## FeBi2SnO6 in P21/c
r²SCAN results
remark: other calculations of this phase find no net moment
net magnetic moment: 4.0 μB per formula unit

## B2 AlPd
GGA-PBE results
net magnetic moment: 0.00 μB per formula unit

## CuMgSrF8 in Cm, #8
HSE results
remark: another spin order may be lower
net magnetic moment: 1.00 μB per formula unit

## lithium antimonate in R3c, #161
HSE results
net magnetic moment: 0.00 μB per formula unit

## Zn2LiNaP2 in Pmc21, #26
r2SCAN+rVV10 results
net magnetic moment: 0.00 μB per formula unit

## CoSnMgF6 in P312, #149
GGA-PBEsol results
remark: other calculations of this phase find no net moment
net magnetic moment: 3.00 μB per formula unit

## GeIr2O5 in Pm, #6
r²SCAN results
remark: the magnetic order is undecided
net magnetic moment: 0.07 μB per formula unit

## DyAgAu4 in I-4m2
GGA-PBEsol results
remark: another spin order may be lower
net magnetic moment: 4.66 μB per formula unit

## TiICl2 in P-1
r2SCAN+U+rVV10 results
remark: the magnetic order is undecided
net magnetic moment: 1.0 μB per formula unit

## SbTeS in C2/m
optB86b-vdW results
net magnetic moment: 0.00 μB per formula unit

## Ga4Ni5Mn in P4/mmm, #123
HSE results
remark: another spin order may be lower
net magnetic moment: 6.09 μB per formula unit

## CaRu2O5 in P21/c
r²SCAN results
remark: the magnetic order is undecided
net magnetic moment: 1.58 μB per formula unit

## potassium tetrachlorochromate(II) in Pbam, #55
GGA-PBE results
net magnetic moment: 4.00 μB per formula unit

## AmLiFr2I6 in Fm-3m, #225
r2SCAN+rVV10 results
net magnetic moment: 6.0 μB per formula unit

## inverse trirutile WCr2O6
r²SCAN results
net magnetic moment: 0.00 μB per formula unit

## Fe3Mn3HfSiGe5 in P2, #3
AM05 results
remark: another spin order may be lower
net magnetic moment: 9.37 μB per formula unit